Calculated properties

compound	symmetry	functional	result
Cu3RuS4	I-42m, no. 121	r2SCAN meta-GGA	E_hull 93 meV/atom; cohesive energy (E_coh) 4.06 eV atom⁻¹; DOS at the Fermi level 0.38 per eV per atom; band-structure Sommerfeld coefficient γ_band 7.12 mJ/(mol K²); ρ 4.96 g cm⁻³
MgPd4Pt	Cmmm	r2SCAN meta-GGA	E_hull 3 meV/atom; cohesive energy (E_coh) 4.33 eV atom⁻¹; DOS at the Fermi level 1.06 per eV per atom; band-structure Sommerfeld coefficient γ_band 15.00 mJ/(mol K²); ρ 11.86 g cm⁻³; SOC-corrected formation energy -0.359 eV atom⁻¹
Hf4PSe5	C2/m, no. 12	r2SCAN meta-GGA	E_hull 36 meV/atom; cohesive energy (E_coh) 5.62 eV atom⁻¹; DOS at the Fermi level 0.28 per eV per atom; band-structure Sommerfeld coefficient γ_band 6.7 mJ/(mol K²); ρ 8.42 g cm⁻³; SOC-corrected formation energy -1.469 eV atom⁻¹
Mg2NbPd9	P4/mmm, no. 123	r2SCAN meta-GGA	E_hull 17 meV/atom; cohesive energy (E_coh) 4.39 eV atom⁻¹; DOS at the Fermi level 0.64 per eV per atom; band-structure Sommerfeld coefficient γ_band 18.0 mJ/(mol K²); ρ 9.99 g cm⁻³
TbRu3B2	P6/mmm, no. 191	r2SCAN meta-GGA	E_hull 3 meV/atom; DOS at the Fermi level 0.59 per eV per atom; band-structure Sommerfeld coefficient γ_band 8.40 mJ/(mol K²); ρ 10.24 g cm⁻³
La5CuPb3	P63/mcm, no. 193	r2SCAN meta-GGA	E_hull 38 meV/atom; cohesive energy (E_coh) 4.21 eV atom⁻¹; DOS at the Fermi level 0.67 per eV per atom; band-structure Sommerfeld coefficient γ_band 14.22 mJ/(mol K²); ρ 7.89 g cm⁻³; SOC-corrected formation energy -0.677 eV atom⁻¹
Sc2CSe	R-3m, no. 166	r2SCAN meta-GGA	E_hull 7 meV/atom; cohesive energy (E_coh) 5.93 eV atom⁻¹; DOS at the Fermi level 0.05 per eV per atom; band-structure Sommerfeld coefficient γ_band 0.48 mJ/(mol K²); ρ 4.60 g cm⁻³
ScTi2	Cmcm, no. 63	r2SCAN meta-GGA	E_hull 58 meV/atom; cohesive energy (E_coh) 4.41 eV atom⁻¹; DOS at the Fermi level 0.46 per eV per atom; band-structure Sommerfeld coefficient γ_band 3.24 mJ/(mol K²); ρ 3.94 g cm⁻³
CoCrSe2	Pmm2, no. 25	r²SCAN+rVV10	E_hull 179 meV/atom; cohesive energy (E_coh) 3.97 eV atom⁻¹; DOS at the Fermi level 0.29 per eV per atom; band-structure Sommerfeld coefficient γ_band 2.72 mJ/(mol K²); ρ 5.42 g cm⁻³
SrMgZn4	F-43m	r2SCAN meta-GGA	E_hull 92 meV/atom; cohesive energy (E_coh) 1.70 eV atom⁻¹; DOS at the Fermi level 0.38 per eV per atom; band-structure Sommerfeld coefficient γ_band 5.40 mJ/(mol K²); ρ 5.35 g cm⁻³
Mg4Ag5Al	P4/mmm, no. 123	r2SCAN meta-GGA	E_hull 18 meV/atom; cohesive energy (E_coh) 2.65 eV atom⁻¹; DOS at the Fermi level 0.25 per eV per atom; band-structure Sommerfeld coefficient γ_band 6.0 mJ/(mol K²); ρ 6.26 g cm⁻³
NbW6Mo5	Immm, no. 71	r2SCAN meta-GGA	E_hull 19 meV/atom; cohesive energy (E_coh) 6.89 eV atom⁻¹; DOS at the Fermi level 0.41 per eV per atom; band-structure Sommerfeld coefficient γ_band 11.5 mJ/(mol K²); ρ 14.56 g cm⁻³; SOC-corrected formation energy -0.016 eV atom⁻¹
NiCuZn	C2/c, no. 15	r2SCAN meta-GGA	E_hull 54 meV/atom; cohesive energy (E_coh) 3.45 eV atom⁻¹; DOS at the Fermi level 0.39 per eV per atom; band-structure Sommerfeld coefficient γ_band 2.76 mJ/(mol K²); ρ 8.96 g cm⁻³
Pd2CuAu	Fm-3m	r2SCAN meta-GGA	E_hull 58 meV/atom; cohesive energy (E_coh) 3.94 eV atom⁻¹; DOS at the Fermi level 0.58 per eV per atom; band-structure Sommerfeld coefficient γ_band 5.48 mJ/(mol K²); ρ 13.14 g cm⁻³; SOC-corrected formation energy -0.068 eV atom⁻¹
La2Rh3Ga5	Ibam	r2SCAN meta-GGA	E_hull 0.0 meV/atom; cohesive energy (E_coh) 4.70 eV atom⁻¹; DOS at the Fermi level 0.46 per eV per atom; band-structure Sommerfeld coefficient γ_band 10.8 mJ/(mol K²); ρ 8.21 g cm⁻³
Au4InSb	P2/c, no. 13	r2SCAN meta-GGA	E_hull 60 meV/atom; cohesive energy (E_coh) 3.16 eV atom⁻¹; DOS at the Fermi level 0.34 per eV per atom; band-structure Sommerfeld coefficient γ_band 4.86 mJ/(mol K²); ρ 13.24 g cm⁻³; SOC-corrected formation energy -0.048 eV atom⁻¹
Na3CrV3S8	R3m, no. 160	r2SCAN meta-GGA	E_hull 12 meV/atom; cohesive energy (E_coh) 4.21 eV atom⁻¹; DOS at the Fermi level 0.24 per eV per atom; band-structure Sommerfeld coefficient γ_band 8.4 mJ/(mol K²); ρ 3.15 g cm⁻³
Ir3GaAl2	P4/mmm	r2SCAN meta-GGA	E_hull 8 meV/atom; cohesive energy (E_coh) 6.06 eV atom⁻¹; DOS at the Fermi level 0.22 per eV per atom; band-structure Sommerfeld coefficient γ_band 3.18 mJ/(mol K²); ρ 14.31 g cm⁻³; SOC-corrected formation energy -0.802 eV atom⁻¹
HfTeS	Aem2	r²SCAN+rVV10	E_hull 28 meV/atom; cohesive energy (E_coh) 5.45 eV atom⁻¹; DOS at the Fermi level 0.03 per eV per atom; band-structure Sommerfeld coefficient γ_band 0.21 mJ/(mol K²); ρ 6.89 g cm⁻³; SOC-corrected formation energy -1.362 eV atom⁻¹
Y2CuSi3	Imm2, no. 44	r2SCAN meta-GGA	E_hull 31 meV/atom; cohesive energy (E_coh) 5.13 eV atom⁻¹; DOS at the Fermi level 0.32 per eV per atom; band-structure Sommerfeld coefficient γ_band 4.56 mJ/(mol K²); ρ 4.83 g cm⁻³
YCr5Fe7	Imm2, no. 44	r2SCAN meta-GGA	E_hull 170 meV/atom; cohesive energy (E_coh) 4.01 eV atom⁻¹; DOS at the Fermi level 0.54 per eV per atom; band-structure Sommerfeld coefficient γ_band 16.5 mJ/(mol K²); ρ 6.83 g cm⁻³
Bi14WO24	I4/m, no. 87	r2SCAN meta-GGA	E_hull 121 meV/atom; cohesive energy (E_coh) 4.06 eV atom⁻¹; DOS at the Fermi level 0.21 per eV per atom; band-structure Sommerfeld coefficient γ_band 19.5 mJ/(mol K²); ρ 9.09 g cm⁻³; SOC-corrected formation energy -1.128 eV atom⁻¹
Ti5CN4	R-3m	r2SCAN meta-GGA	E_hull 11 meV/atom; cohesive energy (E_coh) 6.78 eV atom⁻¹; DOS at the Fermi level 0.39 per eV per atom; band-structure Sommerfeld coefficient γ_band 9.2 mJ/(mol K²); ρ 5.31 g cm⁻³
Ti3AlO	Cmcm, no. 63	r2SCAN meta-GGA	E_hull 2 meV/atom; cohesive energy (E_coh) 5.48 eV atom⁻¹; DOS at the Fermi level 0.57 per eV per atom; band-structure Sommerfeld coefficient γ_band 6.70 mJ/(mol K²); ρ 4.52 g cm⁻³
SrPd4In2Ga	R-3m, no. 166	r2SCAN meta-GGA	E_hull 93 meV/atom; cohesive energy (E_coh) 3.85 eV atom⁻¹; DOS at the Fermi level 0.43 per eV per atom; band-structure Sommerfeld coefficient γ_band 8.08 mJ/(mol K²); ρ 8.44 g cm⁻³
Sc4SiS2	Cmcm, no. 63	r2SCAN meta-GGA	E_hull 35 meV/atom; cohesive energy (E_coh) 5.30 eV atom⁻¹; DOS at the Fermi level 0.66 per eV per atom; band-structure Sommerfeld coefficient γ_band 10.92 mJ/(mol K²); ρ 3.35 g cm⁻³
Fe2Co7Ni	C2/m	r2SCAN meta-GGA	E_hull 106 meV/atom; cohesive energy (E_coh) 4.70 eV atom⁻¹; DOS at the Fermi level 0.84 per eV per atom; band-structure Sommerfeld coefficient γ_band 19.7 mJ/(mol K²); ρ 8.80 g cm⁻³
BaScZn2	P4/mmm, no. 123	r2SCAN meta-GGA	E_hull 96 meV/atom; cohesive energy (E_coh) 2.47 eV atom⁻¹; DOS at the Fermi level 0.60 per eV per atom; band-structure Sommerfeld coefficient γ_band 5.68 mJ/(mol K²); ρ 5.29 g cm⁻³
Y2ScCu2	P4/mbm, no. 127	r2SCAN meta-GGA	E_hull 69 meV/atom; cohesive energy (E_coh) 4.15 eV atom⁻¹; DOS at the Fermi level 0.97 per eV per atom; band-structure Sommerfeld coefficient γ_band 11.45 mJ/(mol K²); ρ 5.23 g cm⁻³
Pd2Pt7CuSb2	Cmmm, no. 65	r2SCAN meta-GGA	E_hull 76 meV/atom; cohesive energy (E_coh) 4.93 eV atom⁻¹; DOS at the Fermi level 0.65 per eV per atom; band-structure Sommerfeld coefficient γ_band 18.4 mJ/(mol K²); ρ 16.07 g cm⁻³; SOC-corrected formation energy -0.165 eV atom⁻¹
HfFeB4	Cmmm, no. 65	r2SCAN meta-GGA	E_hull 15 meV/atom; cohesive energy (E_coh) 6.57 eV atom⁻¹; DOS at the Fermi level 0.22 per eV per atom; band-structure Sommerfeld coefficient γ_band 3.12 mJ/(mol K²); ρ 8.92 g cm⁻³; SOC-corrected formation energy -0.606 eV atom⁻¹
Ni6RuPt	P4/mmm, no. 123	r2SCAN meta-GGA	E_hull 57 meV/atom; cohesive energy (E_coh) 4.97 eV atom⁻¹; DOS at the Fermi level 1.04 per eV per atom; band-structure Sommerfeld coefficient γ_band 19.68 mJ/(mol K²); ρ 11.43 g cm⁻³; SOC-corrected formation energy 0.014 eV atom⁻¹